We ran HSE06+D3 on copper iron selenide [P-42m] (remark: D3 may have made this false) and found that its m_spin(Fe) is 3.57 μ_B.

When Al2Cu3Ta [P4/mmm] is calculated with revTPSS, the formation energy from the elements is -0.14 eV per atom.

We ran SCAN on Pb3BaF8 [Pm-3m] (remark: doubtful) and found that its directionally averaged hole effective mass (harmonic mean) is 3.920 m0.

We ran r2SCAN + spin-orbit coupling on electron transport in BiAgSeS [P63mc] (remark: The undoped crystal's own electrons and holes change the coefficient by 10 μV/K or more up to 10¹⁸ per cm³ at 600 K and up to 10¹⁹ at 900 K, and the second set's often at heavier doping and lower temperature too. Those values hang on the gap, and on giving electrons and holes the same relaxation time. r2SCAN usually makes a gap too narrow. HSE06 gives these bands a gap of 0.85 eV) and found that its 900 K Seebeck coefficient when doped to 1e+18 carriers per cubic centimeter is -230 μV K⁻¹, its 900 K Seebeck coefficient when doped to 1e+19 carriers per cubic centimeter is -282 μV K⁻¹, its 900 K Seebeck coefficient when doped to 1e+20 carriers per cubic centimeter is -160 μV K⁻¹ and its 900 K Seebeck coefficient when doped to 1e+21 carriers per cubic centimeter is -64 μV K⁻¹.

We ran DFT (r2SCAN) on bismuth magnesium titanate [R3] (evaluated at temperature T = 300 K) and found that its κ_lat is 2.5 W/m-K, its monoisotopic lattice thermal conductivity is 2.5 W/m-K, its lattice thermal conductivity of a polycrystal with 100 nm grains is 1.9 W/m-K, its phononic thermal diffusivity is 0.96 mm²/s, its isochoric volumetric heat capacity is 2.64 MJ/(m³ K) and its heat-capacity-weighted mean anharmonic linewidth relative to frequency (%) is 5.5.

When tungsten [Im-3m] is calculated with HSE06+D3, the stiffness matrix element C33 is 638 GPa, the stiffness matrix element C44 is 183 GPa and the stiffness matrix element C66 is 183 GPa. Measurements on it find a C44 of 160.6 GPa (bcc, 298 K).

We ran DFT (r2SCAN) on TcMnCa2N4 [Pmmn] and found that its calculated VBM–CBM gap is 0.15 eV.

We ran PBE0 on the Li_i–Al_Hf pair in monoclinic hafnium oxide [P21/c] and found that its trap level Et − Ev (0/+) is 1.01 eV.

We ran DFT (r2SCAN) on Mg2Am3Sb3O14 [R-3m] and found that its antimony 5p occupation number per atom is 1.1, its antimony 5p band centre (filled states only, valence band top at zero) is -7.05 eV, its oxygen 2p occupation number per atom is 5.0 and its oxygen 2p band centre (filled states only, valence band top at zero) is -4.62 eV.

We ran DFT (r2SCAN) on BaAuAl2Si [I4mm] and found that its reflectivity at 450 nm is 53 %, its reflectivity at 550 nm is 54 %, its reflectivity at 633 nm is 48 % and its reflectivity at 650 nm is 46 %.

When BaKPS4 [Pnma] is calculated with r2SCAN+rVV10, the shear modulus of elasticity is 9.7 GPa, the Young's modulus is 25.3 GPa, the negative ratio of transverse to axial strain is 0.30, the theoretical density is 2.91 g/cm^3, the B is 18.7 GPa and the AU is 2.8.

We ran r2SCAN+rVV10 on trigonal Ag2F(01-11) on orthorhombic ZnSb(001) and found that its minimum interfacial distance is 1.98 Å and its potential step due to the interface dipole is 0.288 eV.

When Ni3Pt4Ru [I4/mmm] is calculated with hybrid DFT (HSE06), the calculated VBM–CBM gap is 0.00 eV.

When CrAg2BaS4 [I-42m] is calculated with DFT (r2SCAN), the mean Ag Bader volume is 21.7 Å3, the mean Ba Bader volume is 26.3 Å3, the mean Cr Bader volume is 10.5 Å3 and the mean S Bader volume is 26.6 Å3.

When a neutral S interstitial in Pt4S2Se3Te3 [P1] (24-atom cell, from the pure elements) is calculated with vdW-DF3-opt2 (remark: doubtful: it includes the strain energy of another functional's geometry), the formation energy E_f is 1.16 eV.

We ran r2SCAN+rVV10 on C20H20Cl2N2O4 [P-1] and found that its ratio of bulk to shear moduli (K/G) is 2.89, its vl is 3.77 km s⁻¹, its transverse sound velocity is 1.83 km s⁻¹, its mean sound speed is 2.06 km s⁻¹, its Debye temperature θD is 289 K and its minimum lattice thermal conductivity is 0.92 W/m-K.

We ran r2SCAN with HSE06 band edges on V_In in Ga7InN8 [Cm] (μi fixed by the host's decomposition phases) and found that its formation energy for EF in the middle of the band gap is 5.61 eV.

When Ba5GeBr5 [C2/m] is calculated with r2SCAN+rVV10, the volume-normalized absorption cross section of a small nanosphere in water (400–700 nm) is 15 μm²/μm³ and the volume-normalized absorption cross section of a small nanosphere in water (700–1350 nm) is 9.1 μm²/μm³.

We ran r2SCAN+rVV10 on NpLiCsCl6 [P-31c] and found that its nearest-neighbour Li–Cl distance is 2.57 Å, its nearest-neighbour Np–Cl distance is 2.61 Å and its nearest-neighbour Cs–Cl distance is 3.43 Å.

We ran DFT (r2SCAN) on AuCuF6 [R-3] and found that its 1D u_rms(Cu) at 298 K is 0.085 Å, its 1D u_rms(Au) at 298 K is 0.082 Å and its 1D u_rms(F) at 298 K is 0.121 Å.

We ran DFT (r2SCAN) on the (001) surface of LaCu [Pnma] and found that its γ_surf is 1.04 J m⁻².

We ran WC on CoTa [Pmma] and found that its calculated VBM–CBM gap is 0.00 eV.

We ran DFT (r2SCAN) on ZnMgSe2 [P-4m2] and found that its Mg rms vibrational amplitude per axis at 0 K is 5.9 pm, its Mg rms vibrational amplitude per axis at room temperature is 11.8 pm, its Zn rms vibrational amplitude per axis at 0 K is 5.0 pm, its Zn rms vibrational amplitude per axis at room temperature is 12.0 pm, its Se rms vibrational amplitude per axis at 0 K is 4.4 pm and its Se rms vibrational amplitude per axis at room temperature is 10.6 pm.

We ran DFT (r2SCAN) on the (01-12) surface of K2GeF6 [P-3m1] and found that its γ_surf is 0.23 J m⁻².

We ran DFT (r2SCAN) on GaNi8Y3 [R3m] and found that its volume-normalized absorption cross section of a small nanosphere in water (400–700 nm) is 16 μm²/μm³ and its volume-normalized absorption cross section of a small nanosphere in water (700–1350 nm) is 4.5 μm²/μm³.

We ran DFT (PBEsol) on Al2Ti6C [P-62m] (lattice parameters set to Ti6Ga2C values) and found that its average DOS within approximately ±0.2 eV of the Fermi level is 0.764 states/eV per atom.

When Sc2FeMnO6 [R3m] is calculated with r2SCAN+U, the formation energy from the elements is -2.85 eV per atom.

When C4H10HgS2 [C2/c] is calculated with r2SCAN+rVV10, the formation energy from the elements is -0.16 eV per atom.

When Ti2MgN3 [P-3m1] is calculated with Meep, on r2SCAN, the wire-grid polarisation extinction ratio for 248 nm light is 51.6 dB and the wire-grid polarizer transmittance at 248 nm is 41 %.

When wurtzite-derived cadmium germanium nitride is calculated with r2SCANh, the ε∞ is 5.68, the frequency of the softest optical mode at the Brillouin-zone center is 91 1/cm and the maximum zone-center phonon frequency with LO-TO splitting is 846 1/cm.

When La2BaO4 [P1] is calculated with hybrid DFT (HSE06), the formation energy from the elements is -3.22 eV per atom.

We ran DFT (PBEsol) on a neutral Cs interstitial in Cs2Cu3HfF12 [R-3m] (36-atom cell) (remark: not the ground state) and found that its net spin magnetization integrated over the cell is 5 μ_B and its largest local magnetic moment (spin contribution) is 0.652 μ_B.